First-principles data

Within HSE06, Mn₂CuSe₄ (No. 227) is found to have a calculated bandgap Eg for a single spin orientation of 1.56 eV.

FeMg₂O₄ (No. 227) was studied in HSE06, where its calculated bandgap Eg for a single spin orientation equals 4.75 eV.

Within HSE06, Cu₃BiK₂F₁₂ (No. 166) is found to have a calculated bandgap Eg for a single spin orientation of 5.64 eV.

UMn₂Rb₂Se₆ (No. 12) was studied in HSE06, where its calculated bandgap Eg for a single spin orientation equals 3.01 eV.

Ru₂MgLa₂Sr₄O₁₂ (No. 129) was studied in HSE06, where its calculated bandgap Eg for a single spin orientation equals 1.56 eV.

Within HSE06, NTe₂O₇ (No. 62) is found to have a calculated bandgap Eg for a single spin orientation of 4.58 eV.

MnAg₂S₃ (No. 9) was studied in HSE06, where its calculated bandgap Eg for a single spin orientation equals 3.23 eV.